At the r2SCAN with HSE06 band edges level, Er on Bi's site in Bi2Al4O9 (space group Pbam) (in the growth that favours it most) shows a defect formation energy E^f for a mid-gap Fermi level of 1.31 eV.